Within GGA-PBEsol, B4SbAs3 (space group P-43m) is found to have a volume of the conventional unit cell (Z = 1) of 117.4 Å³.
orthorhombic TiSnBa₂O₆ (space group Pmm2, #25) was studied in r²SCAN, where its volume of the conventional unit cell equals 135.5 Å³, its number of formula units Z equals 1 and its volume per atom equals 13.55 Å³.
Within MACE-MPA-0 (machine-learned potential), trigonal CSi₁₁ (space group P3m1, #156) is found to have a volume of the conventional unit cell (12 atoms) of 226.4 Å³ and a volume per atom of 18.86 Å³.
Within PET-OMat-S (machine-learned potential), trigonal AlGa₅N₅Sb (space group P3m1, #156) is found to have a volume of the conventional unit cell of 168.9 Å³ and a number of formula units Z of 1.
3R-CuLaO₂ was studied in GGA-PBEsol, where its volume of the conventional unit cell (hexagonal axes, Z = 3) equals 213.5 Å³.
Within r²SCAN, rhombohedral calcium monoselenide (CaSe) (space group R3̄m, #166) is found to have a volume of the conventional unit cell (hexagonal axes) of 474.5 Å³ and a number of formula units Z of 9.
Within PET-MAD-S 1.6 (machine-learned potential), ScHf2N3 (space group Immm) is found to have a volume of the conventional unit cell (12 atoms) of 138.3 Å³.
Within r²SCAN, Ba7LaMnNb15O48 (space group P1) is found to have a volume of the conventional unit cell of 997.9 Å³ and a number of formula units Z of 1.